First-principles data

| formula | symmetry | case | method | result |
|---|---|---|---|---|
| Sr3InAs3 | Cmce | - | r²SCAN+rVV10 | band centre from the valence band top (filled shells, As 4p) -1.43 eV |
| Sn2Pb2GeSTe4 | Imm2 | +0.5% biaxial strain in the (001) plane | DFT (r2SCAN) | hole mass (harmonic mean over directions) 0.101 m_e; energy relative to the unstrained cell 0.453 meV/atom; mean in-plane stress, positive in tension 0.542 GPa |
| K2AuAs | Cmcm | - | r²SCAN+rVV10 shifted to the HSE06 gap | refractive index at 589 nm (along a) 2.68; refractive index at 589 nm (along b) 3.62; refractive index at 589 nm (along c) 3.94 |
| LaAgIn2 | Cmcm | - | DFT (r2SCAN) | colour CIELAB (L*) 74; colour CIELAB (a*) 6; colour CIELAB (b*) -2; colour CIELAB (C*) 7 |
| Ca2Ir12P7 | P-3 | - | DFT (r2SCAN) | states at the Fermi level per eV per atom of its element (Ca 3d) 0.20; states at the Fermi level per eV per atom of its element (Ir 5d) 0.66; states at the Fermi level per eV per atom of its element (P 3p) 0.20 |
| cubic CaSe(100) with a monoclinic TlAsS2(001) overlayer | - | - | r²SCAN+rVV10 | work of separation 0.46 J/m²; shortest distance across 2.85 Å; interface dipole 0.06 eV |
| Zr2Ti3Ni2 | C2/m | Au substituting for Ni, 1 in 8 | PET-OMat-S (machine-learned potential) | substitution energy 0.1 eV |
| C6H4Cl2CuN2S | P2_1/m | - | r²SCAN+rVV10 shifted to the HSE06 gap | calculated onset above band gap 0.23 eV; onset of direct absorption at 10 per μm 3.92 eV; direct absorption at 589 nm 0.00 per μm; efficiency of an ideal solar cell 0.5 μm thick by direct absorption 7.3 % |
| In3Al3As4P2 | Cm | - | rev-vdW-DF2 | calculated smallest direct gap 0.811 eV |
| Sn6SiO8 | I-4m2 | Fe substituting for Sn, 1 in 12 | mTASK | net spin moment of the cell 4 μB; largest spin moment on one atom 3.678 μB |
| NbWCo | Fddd | - | DFT (r2SCAN) | plasma frequency 2.68 eV; rms Fermi velocity 1.95 ×10⁵ m/s; resistivity times mean free path 14.7 ×10⁻¹⁶ Ω m²; lowest plasma frequency 2.09 eV; highest plasma frequency 3.16 eV; resistivity times mean free path along best axis 11.2 ×10⁻¹⁶ Ω m² |
| K2MnTiS4 | Fddd | - | r²SCAN+rVV10 | electron density of states mass 2.9 m_e; effective density of conduction states at 300 K 1.2e+20 per cm³; distance to the next conduction band of its spin 0.29 eV; hole mass 3.3 m_e; hole density of states mass 5.1 m_e; effective density of valence states at 300 K 2.9e+20 per cm³ |
| Fd-3m SrPd2(100) on C2/c Cu6Sn5(001) | - | - | r²SCAN+rVV10 | work of separation 2.36 J/m²; shortest distance across 2.43 Å; contact potential -0.630 eV |
| CuSe2 (101) surface | Pnnm | terminated by Se over Cu | DFT (r2SCAN) | tensile surface stress averaged over directions 2.0 N/m |
| HfZrTiAlN | Amm2 | 1 + 1 superlattice | hybrid DFT (HSE06) | volume 16 Å³/atom |
| Ca5Cu3 | P4/mmm | - | DFT (r2SCAN) | nearest neighbours (Ca–Cu) 3.06 Å |